First-principles data

compound  space group  functional  volume-specific absorption cross-section σ$_{abs}$/V of a small sphere in H₂O (400–700 nm) [μm²/μm³]  volume-specific absorption cross-section σ$_{abs}$/V of a small sphere in H₂O (700–1350 nm) [μm²/μm³]
Mg$_{2}$Ni$_{3}$In$_{2}$  R$\bar{3}$m  r²SCAN  20  5.5